| Crystal | Space group | Case | Method | Remark | Result |
|---|---|---|---|---|---|
| monoclinic AuSr$_{2}$Ge | P2$_{1}$/m, No. 11 | - | r²SCAN | - | average Bader volume of Sr 21.6 Å3; average Bader volume of Au 37.5 Å3; average Bader volume of Ge 37.3 Å3 |
| cubic zirconia | Fm$\bar{3}$m, No. 225 | - | r2SCAN+rVV10 | - | maximum M$_{2}$ (longitudinal acoustic mode) 0.96 10⁻¹⁵ s³/kg; largest Brillouin scattering figure of merit n⁷p²/ρv 103 10⁻⁹ m² s/kg; dn_avg/dP -0.84 10⁻³ per GPa; largest stress-optical coefficient 4.69 per TPa |
| hexagonal cadmium selenide | P6$_{3}$mc, No. 186 | Se-site N (NSe), 2b site (1/3, 2/3, 0.44), under the growth conditions most favorable for the defect | r2SCAN+rVV10 with HSE06 band edges | - | defect formation energy at mid-gap 2.97 eV |
| triclinic RhAg$_{2}$NaCl$_{8}$ | P$\bar{1}$, No. 2 | - | r2SCAN+rVV10 | - | magnetic moment 0.0 μB/atom |
| rhombohedral ScZn$_{2}$SbO$_{6}$ | R3, No. 146 | electron carriers | HSE06+SOC | - | peak thermoelectric power factor per relaxation time at 300 K 2.4 ×10¹⁰ W/(m K² s); peak thermoelectric power factor per relaxation time at 600 K 6.6 ×10¹⁰ W/(m K² s); peak thermoelectric power factor per relaxation time at 900 K 12 ×10¹⁰ W/(m K² s) |
| monoclinic AuAgTe$_{4}$ | P2/c, No. 13 | - | r2SCAN+rVV10 | - | total solar absorptance of an opaque surface 45 %; T$_{vis}$ of a 10 nm film 19 %; bandwidth of hyperbolic dispersion 0.00 eV; mean imaginary dielectric constant ε₂ due to interband transitions at wavelengths of 800 to 2500 nm 26 |
| tetragonal YB$_{4}$ (100)/trigonal CaO$_{2}$H$_{2}$ (0001) stack | - | - | r2SCAN+rVV10 | - | shortest nearest-neighbour distance across the interface 1.18 angstrom; interface dipole barrier 2.01 eV |
| InAlAs$_{2}$–a-Si$_{0.9}$Al$_{0.1}$O$_{1.95}$ interface | - | - | r²SCAN | a learned potential made the glass; this method failed its lab check | insulator density 2.259 g/cm3; optical permittivity of the dielectric 2.162 |
| SrOs2O6 | P-31m | +1.5% biaxial strain in the (0001) plane | GGA-PBEsol | - | volume per atom 14 Å³ per atom |
| half-Heusler RhScTe | - | - | DD-RSH-CAM with spin-orbit coupling | - | calculated bandgap energy 0.8 eV |
| triclinic Li$_{3}$AlB$_{2}$O$_{6}$ | P$\bar{1}$, No. 2 | - | r²SCAN | - | dimensionless Fröhlich coupling strength for electrons 2.30; polaron binding energy E$_{pol}$ (electron) 206 meV; electron polaron effective mass 0.98 m_0; Frohlich coupling strength for holes 9.11; average LO phonon energy 86 meV |
| tetragonal Ag$_{2}$PtPd$_{9}$ | P4/mmm, No. 123 | - | r²SCAN | - | average Bader volume of Pd 15.2 Å3; average Bader volume of Pt 16.9 Å3; average Bader volume of Ag 14.9 Å3 |